Calculated properties

According to r2SCAN, La3Ru2Ga9 (space group Immm) has a cell volume (Z = 2) of 537.6 Å³. According to PBEsol, intermetallic AlRhPdZn (space group Imm2) has a cell volume (Z = 2) of 107.5 Å³.